r²SCAN gives ScMgPd4Sn2 (R-3m) a stiffness coefficient c11 of 199 GPa, a stiffness coefficient c12 of 103 GPa, a stiffness coefficient c13 of 87.5 GPa, a stiffness coefficient c33 of 216 GPa, a stiffness coefficient c44 of 34.5 GPa and a stiffness coefficient c14 of -22.5 GPa.

r²SCAN predicts that lithium fluoride (-1.6% biaxial strain parallel to (110)) has an average lattice thermal conductivity at 300 K of 21.60 W/m·K and an average lattice thermal conductivity of the isotopically pure crystal at 300 K of 21.86 W/m·K. In experiments on LiF (Fm-3m), the thermal conductivity is 11.7 W/(m K) (single crystal, 307 K, vacuum grown).

r2SCAN with HSE06 band edges predicts that a magnesium-for-copper substitution in CaCuAs (P6₃/mmc) (defect formation energy minimized over growth conditions) has an E_f(q = +1, E_F = E_VBM) of 1.27 eV and an E_f(q = 0, E_F = E_VBM) of 1.77 eV.

r2SCAN+rVV10 predicts that BiPdCl₆ (C2/m) has a conduction-band density-of-states effective mass of 0.97 m0, a conduction-band effective DOS at 300 K of 2.4e+19 per cm³, a ΔE to next CB (same spin) of 0.39 eV, an effective mass (holes) of 1.0 m0, a valence-band density-of-states effective mass of 4.4 m0 and an effective density of states at the valence band edge at 300 K of 2.3e+20 per cm³.

r2SCAN+rVV10 predicts that Al₁₇.₄Si₁₀.₇P₅.₅Li₃.₃O₆₃ glass (remark: a learned potential made the glass) has an optical relative permittivity ε_opt of 2.44 and a static relative permittivity of 6.19.

r²SCAN predicts that Ba₂Mg₃Ga (R-3m) has a reflectance dip wavelength of 430 nm and a reflectivity at the dip of 49 %.

r²SCAN predicts that NbVRh2 (P4/mmm) has a cell volume per atom of 14.6 Å³ per atom.

r²SCAN predicts that ThCrB₄ (Pbam) has a DOS at the Fermi level of 0.22 per eV per atom.

r2SCAN+rVV10 predicts that Li₂CuI₄ (P-42m) has a conduction-band density-of-states effective mass of 1.6 m0, a conduction-band effective DOS at 300 K of 5.1e+19 per cm³, a ΔE to next CB (same spin) of 3.80 eV, an effective mass (holes) of 2.7 m0, a valence-band density-of-states effective mass of 5.7 m0 and an effective density of states at the valence band edge at 300 K of 3.4e+20 per cm³.

r²SCAN gives Ba2Pt3AuGa4 (P-4m2) a Drude plasma frequency of 4.19 eV, a root-mean-square Fermi velocity of 5.19 ×10⁵ m/s, a λ × ρ_0 of 15.4 ×10⁻¹⁶ Ω m², a lowest Drude plasma frequency of 2.58 eV, a maximum plasma frequency of 4.79 eV and a best-axis ρλ of 11.6 ×10⁻¹⁶ Ω m².

HSE06 gives an aluminum-for-zirconium substitution next to a fluorine-for-oxygen substitution in ordered Hf₀.₅Zr₀.₅O₂ (Pc) (ordered alloy) a μ_spin(q = +1) of 1 Bohr magnetons, a μ_spin(q = 0) of 0 Bohr magnetons, a μ_spin(q = -1) of 1 Bohr magnetons and a μ_spin(q = -2) of 0 Bohr magnetons.

r²SCAN predicts that Mg₂ScTaN₄ (P2/m) has a conduction-band effective mass along b of 0.23 m0, an electron effective mass along a direction 2° from [101] of 0.33 m0 and an electron effective mass along a direction 2° from [10−1] of 1.5 m0.